Calculated properties

Crystal & Space group & Theory & Result \\
\hline
Am$_2$K$_3$O$_6$Sr & C2/m & r2SCAN & number of 2p electrons per oxygen atom in filled states 5.0; DOS-weighted average of E − E$_F$ over occupied O 2p states -3.40 eV \\
AuGeTe$_3$Y & P2$_1$/m & r2SCAN+rVV10 & number of 4d electrons per yttrium atom in filled states 2.0; number of 5d electrons per gold atom in filled states 9.7; Au 5d-band center vs. VBM (occupied states) -4.28 eV; number of 4s electrons per germanium atom in filled states 1.9; Ge 4s-band center vs. VBM (occupied states) -7.28 eV; number of 4p electrons per germanium atom in filled states 2.1 \\
Ba$_3$O$_{40}$Pd$_{20}$ & Cm & r2SCAN & number of 5p electrons per barium atom in filled states 5.9; DOS-weighted average of E − E$_F$ over occupied Ba 5p states -12.49 eV; number of 4d electrons per palladium atom in filled states 7.9; DOS-weighted average of E − E$_F$ over occupied Pd 4d states -4.64 eV; number of 2p electrons per oxygen atom in filled states 4.8; DOS-weighted average of E − E$_F$ over occupied O 2p states -4.55 eV \\
CaGeNb & P4/nmm & r2SCAN & number of 4d electrons per niobium atom in filled states 4.3; DOS-weighted average of E − E$_F$ over occupied Nb 4d states -1.46 eV; number of 4s electrons per germanium atom in filled states 1.5; DOS-weighted average of E − E$_F$ over occupied Ge 4s states -8.20 eV; number of 4p electrons per germanium atom in filled states 3.6; DOS-weighted average of E − E$_F$ over occupied Ge 4p states -1.92 eV \\
LuO$_6$Pu$_2$ & Immm & r2SCAN+U & number of 5d electrons per lutetium atom in filled states 1.1; DOS-weighted average of E − E$_F$ over occupied Lu 5d states -3.72 eV; number of 4f electrons per lutetium atom in filled states 14; DOS-weighted average of E − E$_F$ over occupied Lu 4f states -2.76 eV; number of 6d electrons per plutonium atom in filled states 1.4; DOS-weighted average of E − E$_F$ over occupied Pu 6d states -4.23 eV \\
orthorhombic In2NiDy & Cmcm, orthorhombic & r2SCAN & number of 5d electrons per dysprosium atom in filled states 2.2; DOS-weighted average of E − E$_F$ over occupied Dy 5d states -2.25 eV; number of 3d electrons per nickel atom in filled states 8.9; DOS-weighted average of E − E$_F$ over occupied Ni 3d states -1.71 eV; number of 5s electrons per indium atom in filled states 1.1; DOS-weighted average of E − E$_F$ over occupied In 5s states -6.04 eV \\
AmFrO$_8$S$_2$ & P-1 & r2SCAN & number of 2p electrons per oxygen atom in filled states 4.8; O 2p-band center vs. VBM (occupied states) -4.34 eV \\
C$_{14}$H$_{17}$N$_5$ & P-1 & r2SCAN+rVV10 & number of 2p electrons per carbon atom in filled states 2.8; C 2p-band center vs. VBM (occupied states) -5.62 eV; number of 1s electrons per hydrogen atom in filled states 0.6; H 1s-band center vs. VBM (occupied states) -6.12 eV; number of 2p electrons per nitrogen atom in filled states 3.6; N 2p-band center vs. VBM (occupied states) -4.88 eV \\